tetragonal SrRhGeSi₂ (I4mm)
functional: DFT (r2SCAN)
conventional cell volume: 187.5 Å³
number of formula units Z: 2
volume per atom: 18.75 Å³

InGaPSb (P3m1)
functional: DFT (PBEsol)
conventional cell volume (4 atoms): 107.6 Å³

rhombohedral IrCu₃Al₃ intermetallic (R3m)
functional: SevenNet-l3i5 (machine-learned potential)
conventional cell volume (hexagonal axes, Z = 3): 286.7 Å³

CoNiAs (Pnma)
functional: DFT (r2SCAN)
conventional cell volume: 143.8 Å³
number of formula units Z: 4
volume per atom: 11.98 Å³

orthorhombic B₂NP (Pmc2₁)
functional: GAM
conventional cell volume: 69.41 Å³
number of formula units Z: 2

cubic LuTaRu₂ intermetallic (Fm3̄m)
functional: DFT (r2SCAN)
conventional cell volume (16 atoms): 266.9 Å³
volume per atom: 16.68 Å³

orthorhombic SrCoO₃ (strontium cobalt oxide) (C222₁)
functional: r2SCAN+U
conventional cell volume (Z = 8): 456.4 Å³

CdTe (cadmium telluride)
functional: MS2
conventional cell volume: 275.4 Å³
number of formula units Z: 4

Sc6MgZnO2 (Fm-3m)
functional: r2SCAN+D3(BJ)
conventional cell volume: 675.6 Å³
number of formula units Z: 4

InGa3S4Te2 (Cm)
functional: DFT (r2SCAN)
conventional cell volume (20 atoms): 551.8 Å³

monoclinic TiTaNbN₃ (titanium tantalum niobium nitride) (C2/c)
functional: DFT (r2SCAN)
conventional cell volume (24 atoms): 248.4 Å³

cubic Cd₂ZnGe (cadmium zinc germanide) (F4̄3m)
functional: DFT (PBEsol)
conventional cell volume (16 atoms): 310.5 Å³